Simulation summary

GGA-PBE gives Ti3B2O (Cmmm, #65) an atomic volume of 10 Å³ per atom.
GGA-PBE predicts that antifluorite Li2S (Fm-3m, #225) (at 20 GPa) has a Hill-averaged shear modulus GH of 44.91 GPa, a VRH-averaged elastic modulus E of 118.6 GPa, a C11 of 159.0 GPa, a C12 of 85.13 GPa and a C44 of 51.20 GPa.
rev-vdW-DF2 predicts that CrB-type RuTh has a density of 12.48 g cm⁻³ and a D(EF) of 0.61 per eV per atom.
HSE gives Sn4SrTe5 (I4/m, #87) a calculated minimum direct band gap of 0.98 eV.